Simulation summary

[r2SCAN+rVV10 with HSE06 band edges] triclinic Ge4 S1 Se3 in P-1, V_Se, site multiplicity 2, Wyckoff letter i, coordinates 0.3, 0.3, 0.35 (remark: further charges may be stable): zero-phonon line for electron capture in charge state +2 = 0.80 eV, E_rel (e⁻ capture at q = +2) = 0.32 eV, average phonon energy ⟨ħω⟩ for electron trapping at a defect of charge +2 = 9 meV, lower limit on the Huang–Rhys factor for electron capture by a center of charge +2 = 34.0, classical activation energy for non-radiative electron capture by a centre of charge +2 = 0.19 eV, PL band maximum ħω_max for radiative capture of a CBM electron in charge state +2 = 0.49 eV
[r2SCAN with HSE06 band edges] double perovskite Ba2TmNbO6, K_Ba: zero-phonon line for electron capture in charge state 0 = 3.88 eV, E_rel (e⁻ capture at q = 0) = 1.26 eV, average phonon energy ⟨ħω⟩ for electron trapping at a defect of charge 0 = 52 meV, lower limit on the Huang–Rhys factor for electron capture by a center of charge 0 = 24.4, classical activation energy for non-radiative electron capture by a centre of charge 0 = 1.36 eV, PL band maximum ħω_max for radiative capture of a CBM electron in charge state 0 = 2.61 eV
[r2SCAN with HSE06 band edges] orthorhombic Mg2 N3 P1 in Cmc21, V_N, Wyckoff site 8b, x = 0.14, y = 0.2, z = 0.55 (remark: further charges may be stable): ZPL (h⁺ capture at q = 0) = 3.29 eV, Franck–Condon relaxation energy on hole trapping by the 0 charge state = 0.92 eV, mean energy of the phonons coupled to hole capture by a centre of charge 0 = 64 meV, lower limit of the Huang-Rhys parameter for hole capture at q = 0 = 14.4, classical hole capture barrier (q = 0) = 1.53 eV, PL band maximum ħω_max for radiative capture of a VBM hole in charge state 0 = 2.37 eV
[r2SCAN with HSE06 band edges] Sr3Ga2P4 in C2/c, P on Ga's site (remark: further charges may be stable): zero-phonon line for electron capture in charge state +2 = 1.16 eV, E_rel (e⁻ capture at q = +2) = 0.44 eV, average phonon energy ⟨ħω⟩ for electron trapping at a defect of charge +2 = 25 meV, lower limit on the Huang–Rhys factor for electron capture by a center of charge +2 = 17.3, classical activation energy for non-radiative electron capture by a centre of charge +2 = 0.30 eV, PL band maximum ħω_max for radiative capture of a CBM electron in charge state +2 = 0.72 eV
[r2SCAN with HSE06 band edges] orthorhombic O6 Sc1 Y3 in Cmc21, O_i: zero-phonon line for electron capture in charge state -1 = 3.47 eV, E_rel (e⁻ capture at q = -1) = 1.58 eV, average phonon energy ⟨ħω⟩ for electron trapping at a defect of charge -1 = 61 meV, lower limit on the Huang–Rhys factor for electron capture by a center of charge -1 = 25.9, classical activation energy for non-radiative electron capture by a centre of charge -1 = 0.57 eV, PL band maximum ħω_max for radiative capture of a CBM electron in charge state -1 = 1.89 eV
[r2SCAN with HSE06 band edges] X1-lutetium orthosilicate, Al_Si (remark: further charges may be stable): zero-phonon line for electron capture in charge state 0 = 4.86 eV, E_rel (e⁻ capture at q = 0) = 1.24 eV, average phonon energy ⟨ħω⟩ for electron trapping at a defect of charge 0 = 64 meV, lower limit on the Huang–Rhys factor for electron capture by a center of charge 0 = 19.5, classical activation energy for non-radiative electron capture by a centre of charge 0 = 2.63 eV, PL band maximum ħω_max for radiative capture of a CBM electron in charge state 0 = 3.62 eV
[r2SCAN with HSE06 band edges] monoclinic Ge1 O4 Ti1 in P21/c, Nb_Ti (remark: further charges may be stable): ZPL (h⁺ capture at q = 0) = 2.76 eV, Franck–Condon relaxation energy on hole trapping by the 0 charge state = 0.66 eV, mean energy of the phonons coupled to hole capture by a centre of charge 0 = 86 meV, PL band maximum ħω_max for radiative capture of a VBM hole in charge state 0 = 2.10 eV, full width at half maximum of the emission band at 300 K for hole capture at charge 0 = 0.58 eV
[r2SCAN with HSE06 band edges] zincblende magnesium sulphide, F_S: ZPL (h⁺ capture at q = 0) = 3.59 eV, mean energy of the phonons coupled to hole capture by a centre of charge 0 = 35 meV, PL band maximum ħω_max for radiative capture of a VBM hole in charge state 0 = 2.71 eV
[r2SCAN with HSE06 band edges] monoclinic As2 O8 Sr1 Zn2 in P21/c, F_O, Wyckoff 4e, x = 0.42, y = 0.21, z = 0.57: ZPL (h⁺ capture at q = -1) = 2.96 eV, Franck–Condon relaxation energy on hole trapping by the -1 charge state = 1.31 eV, mean energy of the phonons coupled to hole capture by a centre of charge -1 = 43 meV, lower limit of the Huang-Rhys parameter for hole capture at q = -1 = 30.8, classical hole capture barrier (q = -1) = 0.52 eV, PL band maximum ħω_max for radiative capture of a VBM hole in charge state -1 = 1.65 eV
[r2SCAN with HSE06 band edges] monoclinic dibarium trisilicate in P21/c, N_O, Wyckoff 4e, x = 0.5, y = 0.65, z = 0.71: zero-phonon line for electron capture in charge state 0 = 4.09 eV, E_rel (e⁻ capture at q = 0) = 1.37 eV, average phonon energy ⟨ħω⟩ for electron trapping at a defect of charge 0 = 86 meV, lower limit on the Huang–Rhys factor for electron capture by a center of charge 0 = 16.0, PL band maximum ħω_max for radiative capture of a CBM electron in charge state 0 = 2.72 eV
[r2SCAN with HSE06 band edges] hexagonal Bi2 O9 Si3 in P63/m, F_O, site multiplicity 12, Wyckoff letter i, coordinates 0.08, 0.66, 0.61 (remark: further charges may be stable): ZPL (h⁺ capture at q = -1) = 3.98 eV, Franck–Condon relaxation energy on hole trapping by the -1 charge state = 2.18 eV, PL band maximum ħω_max for radiative capture of a VBM hole in charge state -1 = 1.79 eV, full width at half maximum of the emission band at 300 K for hole capture at charge -1 = 0.87 eV
[r2SCAN+rVV10 with HSE06 band edges] defect chalcopyrite zinc aluminum telluride, Nd_Zn: ZPL (h⁺ capture at q = 0) = 1.76 eV, Franck–Condon relaxation energy on hole trapping by the 0 charge state = 0.40 eV, mean energy of the phonons coupled to hole capture by a centre of charge 0 = 22 meV, classical hole capture barrier (q = 0) = 1.14 eV, PL band maximum ħω_max for radiative capture of a VBM hole in charge state 0 = 1.36 eV, full width at half maximum of the emission band at 300 K for hole capture at charge 0 = 0.35 eV
[r2SCAN+rVV10 with HSE06 band edges] SrCaTeSe in R3m, Sr vacancy: zero-phonon line for electron capture in charge state -1 = 1.63 eV, E_rel (e⁻ capture at q = -1) = 0.36 eV, average phonon energy ⟨ħω⟩ for electron trapping at a defect of charge -1 = 19 meV, lower limit on the Huang–Rhys factor for electron capture by a center of charge -1 = 18.4, classical activation energy for non-radiative electron capture by a centre of charge -1 = 1.12 eV, PL band maximum ħω_max for radiative capture of a CBM electron in charge state -1 = 1.27 eV
[r2SCAN with HSE06 band edges] triclinic CaSi2O5, V_O, site multiplicity 2, Wyckoff letter i, coordinates 0.07, 0.2, 0.39: ZPL (h⁺ capture at q = -1) = 6.36 eV, Franck–Condon relaxation energy on hole trapping by the -1 charge state = 1.71 eV, mean energy of the phonons coupled to hole capture by a centre of charge -1 = 71 meV, lower limit of the Huang-Rhys parameter for hole capture at q = -1 = 24.0, classical hole capture barrier (q = -1) = 3.14 eV, PL band maximum ħω_max for radiative capture of a VBM hole in charge state -1 = 4.64 eV
[r2SCAN with HSE06 band edges] monoclinic calcium pyrotantalate in C2/m, La_Ca: ZPL (h⁺ capture at q = 0) = 5.05 eV, Franck–Condon relaxation energy on hole trapping by the 0 charge state = 1.07 eV, mean energy of the phonons coupled to hole capture by a centre of charge 0 = 78 meV, lower limit of the Huang-Rhys parameter for hole capture at q = 0 = 13.8, classical hole capture barrier (q = 0) = 3.67 eV, PL band maximum ħω_max for radiative capture of a VBM hole in charge state 0 = 3.97 eV
[r2SCAN with HSE06 band edges] trirutile lithium hexafluorogermanate, O_F, Wyckoff 4f, x = 0.28, y = 0.28, z = 0: ZPL (h⁺ capture at q = -1) = 4.66 eV, Franck–Condon relaxation energy on hole trapping by the -1 charge state = 1.90 eV, mean energy of the phonons coupled to hole capture by a centre of charge -1 = 68 meV, lower limit of the Huang-Rhys parameter for hole capture at q = -1 = 27.9, classical hole capture barrier (q = -1) = 1.01 eV, PL band maximum ħω_max for radiative capture of a VBM hole in charge state -1 = 2.76 eV
[r2SCAN+rVV10 with HSE06 band edges] cubic Cd1 Te4 Zn3 in P-43m, Te_i: zero-phonon line for electron capture in charge state +1 = 1.63 eV, E_rel (e⁻ capture at q = +1) = 0.65 eV, PL band maximum ħω_max for radiative capture of a CBM electron in charge state +1 = 0.98 eV, spectral width of the emission at T = 300 K (e⁻ capture, initial q = +1) = 0.43 eV
[r2SCAN with HSE06 band edges] triclinic CaGe2O5, Li_Ca (remark: further charges may be stable): zero-phonon line for electron capture in charge state 0 = 3.21 eV, E_rel (e⁻ capture at q = 0) = 1.21 eV, average phonon energy ⟨ħω⟩ for electron trapping at a defect of charge 0 = 61 meV, lower limit on the Huang–Rhys factor for electron capture by a center of charge 0 = 19.6, classical activation energy for non-radiative electron capture by a centre of charge 0 = 0.83 eV, PL band maximum ħω_max for radiative capture of a CBM electron in charge state 0 = 2.00 eV
[r2SCAN+rVV10 with HSE06 band edges] CdAl4Sb4S in R3m, O on Sb's site, site 3a at 0 0 0.95: ZPL (h⁺ capture at q = 0) = 0.78 eV, Franck–Condon relaxation energy on hole trapping by the 0 charge state = 0.61 eV, mean energy of the phonons coupled to hole capture by a centre of charge 0 = 22 meV, lower limit of the Huang-Rhys parameter for hole capture at q = 0 = 28.0, classical hole capture barrier (q = 0) = 0.01 eV
[r2SCAN+rVV10 with HSE06 band edges] monoclinic O8 P2 W1 in C2/m, Nb_W (remark: further charges may be stable): zero-phonon line for electron capture in charge state 0 = 1.98 eV, E_rel (e⁻ capture at q = 0) = 1.45 eV, average phonon energy ⟨ħω⟩ for electron trapping at a defect of charge 0 = 84 meV, lower limit on the Huang–Rhys factor for electron capture by a center of charge 0 = 17.2, classical activation energy for non-radiative electron capture by a centre of charge 0 = 0.05 eV
[r2SCAN with HSE06 band edges] cubic Cd3 S4 Zn1 in P-43m, V_S: zero-phonon line for electron capture in charge state +1 = 1.63 eV, average phonon energy ⟨ħω⟩ for electron trapping at a defect of charge +1 = 13 meV, classical activation energy for non-radiative electron capture by a centre of charge +1 = 0.04 eV
[r2SCAN with HSE06 band edges] orthorhombic yttrium oxyfluoride in Pnma, S_F (remark: further charges may be stable): zero-phonon line for electron capture in charge state 0 = 4.74 eV, E_rel (e⁻ capture at q = 0) = 1.53 eV, average phonon energy ⟨ħω⟩ for electron trapping at a defect of charge 0 = 51 meV, lower limit on the Huang–Rhys factor for electron capture by a center of charge 0 = 29.8, PL band maximum ħω_max for radiative capture of a CBM electron in charge state 0 = 3.21 eV
[r2SCAN with HSE06 band edges] CaGa2O4 in P21/c, Li on Ca's site, site 4e at 0.46 0.24 0.15: zero-phonon line for electron capture in charge state 0 = 3.63 eV, E_rel (e⁻ capture at q = 0) = 1.77 eV, average phonon energy ⟨ħω⟩ for electron trapping at a defect of charge 0 = 52 meV, lower limit on the Huang–Rhys factor for electron capture by a center of charge 0 = 34.3, classical activation energy for non-radiative electron capture by a centre of charge 0 = 0.49 eV, PL band maximum ħω_max for radiative capture of a CBM electron in charge state 0 = 1.86 eV
[r2SCAN with HSE06 band edges] cubic strontium nitride fluoride in Fd-3m, V_F: zero-phonon line for electron capture in charge state +1 = 1.46 eV, E_rel (e⁻ capture at q = +1) = 0.53 eV, average phonon energy ⟨ħω⟩ for electron trapping at a defect of charge +1 = 38 meV, lower limit on the Huang–Rhys factor for electron capture by a center of charge +1 = 14.0, classical activation energy for non-radiative electron capture by a centre of charge +1 = 0.41 eV, PL band maximum ħω_max for radiative capture of a CBM electron in charge state +1 = 0.93 eV